Simulation summary

We ran r2SCAN on MgMoFe₄ (F4̄3m) and found that its compression modulus is 138 GPa.
When ordered Mg₀.₅Zn₀.₅Al₂S₄ (F4̄3m) is calculated with a fit to the RPA's screening (on r2SCAN's bands), the range-separation parameter of the model dielectric function is 1.29 Å⁻¹.
We ran r2SCAN on MgVPd₂ (P4/mmm) and found that its interband imaginary permittivity ε″ at 3 eV is 12 and its interband imaginary permittivity ε″ at 5 eV is 7.2.
When KTlTcBr₆ (P3̄1c) is calculated with HSE06, the theoretical minimum vertical gap between the valence and conduction bands is 2.28 eV.
When ThMo2Si2C (P4/mmm) is calculated with r2SCAN, the shear modulus G is 108 GPa and the Young's modulus of elasticity is 275 GPa.
We ran r2SCAN on NiCu₄Zn₄ (I4/mmm) and found that its size of the Cu NMR quadrupolar coupling CQ is 9.93 MHz, its highest zero-field quadrupole resonance frequency of the Cu nuclei is 4.98 MHz, its principal EFG component Vzz at the Zn site is 0.36 ×10²¹ V/m², its (Vxx − Vyy)/Vzz at the Zn site is 0.53, its size of the Zn NMR quadrupolar coupling CQ is 1.05 MHz and its highest zero-field quadrupole resonance frequency of the Zn nuclei is 0.300 MHz.
We ran r2SCAN with HSE06 band edges on an oxygen-site vacancy in TiGeO₄ (P2₁/c) (site 4e at 0.35 0.7 0.66, in the growth that favours it most) (remark: further charges may be stable) and found that its midgap formation energy is -0.30 eV.
When ordered Cd₀.₂₅Hg₀.₂₅Zn₀.₅S (C2) is calculated with HSE06, the theoretical band gap is 2.1 eV.
We ran r2SCAN on PbZrO₃ (lead(II) zirconate) (Pbam) and found that its conduction-band Fröhlich electron–phonon coupling constant is 1.67, its electron polaron binding energy Ep is 100 meV, its conduction-band polaron mass is 0.54 m_e and its effective LO phonon energy ħω_LO is 58 meV.
When amorphous Al50Si50 oxynitride with 28% N is calculated with r2SCAN+rVV10 (remark: a learned potential made the glass), the volumetric mass density is 2.886 g/cm³, the Young's modulus of elasticity is 149.147 GPa, the mean number of nearest neighbours around a cation is 4.191, the mean bond length ⟨d⟩ is 1.756 Å and the formation energy per atom is -2.481 eV/atom.
When Cs₃La(AsO₄)₂ (P3̄m1) is calculated with r2SCAN, the hole effective mass in the ab plane is 12 m_e and the c-axis hole effective mass is 40 m_e.
We ran r2SCAN+rVV10 with HSE06 band edges on a nitrogen substitutional on selenium in CuInGeSe₄ (I4̄) (in the growth that favours it most) and found that its formation energy at the VBM for charge state 0 is 3.07 eV and its formation energy at the VBM for charge state -1 is 3.76 eV.
When the yttrium–calcium complex (Y_Hf–Ca_Hf) in monoclinic hafnium(IV) oxide (P2₁/c) is calculated with HSE06, the metastable (2-/3-) level relative to the valence band maximum is 1.22 eV and the metastable (2-/3-) level's depth below the conduction band minimum is 4.46 eV.
When minium (trilead tetraoxide) is calculated with mBJ, the theoretical minimum vertical band gap is 1.948 eV.
We ran r2SCAN on BaPaNbO₆ (P3̄1c) and found that its size of the O NMR quadrupolar coupling CQ is 0.631 MHz and its highest zero-field quadrupole resonance frequency of the O nuclei is 0.172 MHz.
We ran r2SCAN+rVV10 on Mn₂GeTaSe₆ (P1̄) (remark: the magnetic order is undecided) and found that its site magnetic moment (max.) is 4.34 μB, its volume magnetization μ0M is 0.01 T, its absolute spin polarisation at the Fermi level is 57 % and its FM stabilisation energy against the most favourable competing order is -60 meV per magnetic atom.
We ran r2SCAN+rVV10 on Mg10AuBi4 (I4/m) and found that its interband imaginary permittivity ε″ at 0.5 eV is 5.4, its interband imaginary permittivity ε″ at 0.75 eV is 1.9, its interband imaginary permittivity ε″ at 1 eV is 1.7, its interband imaginary permittivity ε″ at 1.25 eV is 5.6, its interband imaginary permittivity ε″ at 1.5 eV is 15 and its interband imaginary permittivity ε″ at 2 eV is 20.
We ran r2SCAN on LiMgPO4 (Pnma) (remark: of the electrons alone, at long wavelengths) and found that its real part of the refractive index is 1.60 and its Δn is 0.0201.
We ran vdW-DF-cx on PtAl₃ (P3̄m1) and found that its cell volume per atom is 16 Å³/atom.
We ran r2SCAN+rVV10 on SrCaSiO₄ (strontium calcium orthosilicate) (P2₁/c) and found that its ρ_calc is 4.08 g/cm³, its energy relative to competing phases is 5 meV atom⁻¹ and its energy of cohesion is 6.27 eV/atom. When SrCaSiO4 (α'L, Pna21) is measured, the density is 3.946 g/cm³ (X-ray density).
When CoAl₂SO₈ (Cmmm) (-1.6% biaxial strain in the (001) plane) is calculated with PBEsol+SOC, the DOS within ~0.4 eV of EF is 0.227 states/eV per atom, the largest atomic spin magnetic moment is 0.655 μB and the maximum on-site orbital magnetic moment (absolute value) is 0.006 μB.
We ran r2SCAN on C14 Laves phase KPb₂ and found that its plasma frequency is 4.33 eV, its square root of the mean-square Fermi velocity is 8.13 ×10⁵ m/s, its figure of merit ρ0λ is 21.9 ×10⁻¹⁶ Ω m², its ωp,min is 4.06 eV, its max. plasma freq. is 4.46 eV and its ρλ along the most favorable axis is 21.7 ×10⁻¹⁶ Ω m².
When CaAuO₂ (C2/m) is calculated with r2SCAN, the density of states effective mass for electrons is 0.90 m_e, the NC (300 K) is 2.1e+19 cm⁻³, the energy difference between the first and second conduction bands is 2.44 eV, the hole mass is 0.69 m_e, the valence-band density-of-states effective mass is 2.4 m_e and the VB effective density of states at room temperature is 9.1e+19 cm⁻³.
We ran HSE06 on a randomly mixed alloy of AgAl(S₀.₃₇₅Se₀.₆₂₅)₂ (I4̄2d) and found that its theoretical band gap is 2.5 eV.
When SrAgPuCl₆ (P3̄1c) is calculated with r2SCAN+U, the Pu local moment is 4.72 μB.
When RbSn₂BrCl₄ (I4/mcm) is calculated with r2SCAN+rVV10, the principal EFG component Vzz at the Br site is -20.8 ×10²¹ V/m², the (Vxx − Vyy)/Vzz at the Br site is 0.00, the size of the Br NMR quadrupolar coupling CQ is 155 MHz, the highest zero-field quadrupole resonance frequency of the Br nuclei is 77.7 MHz, the principal EFG component Vzz at the Cl site is 9.09 ×10²¹ V/m² and the (Vxx − Vyy)/Vzz at the Cl site is 0.04.
We ran LDA on 1T-Li₂NiO₂ (spins parallel) and found that its theoretical band gap is 0.9 eV.
We ran r2SCAN+rVV10 on BaAgAs (P6₃/mmc) and found that its ∂Pa/∂T at constant strain at room temperature is 2.5 MPa/K, its temperature derivative of thermal pressure in the b direction at room temperature is 2.5 MPa/K and its thermal pressure coefficient along the c axis at room temperature is 1.9 MPa/K.
When C15 TiCo₂ (at 600 K) is calculated with r2SCAN, the frequency at 50% cumulative lattice thermal conductivity is 119 1/cm and the frequency at 90% cumulative lattice thermal conductivity is 214 1/cm.
When the (010) surface of Mg4HgCd2ZnSb16 (I222) is calculated with r2SCAN+rVV10 (remark: may be polar), the surface formation energy is 0.6 J m⁻².
When tetragonal iron disilicide (+2% uniaxial strain along [001], other dimensions held) is calculated with PET-OMat-S (machine-learned potential) (remark: without LO-TO splitting), the top zone-centre optical mode is 499 1/cm.
When MnV₂Te₄ (C2/m) is calculated with r2SCAN, the magnetization M is 1.3 Bohr magnetons per atom.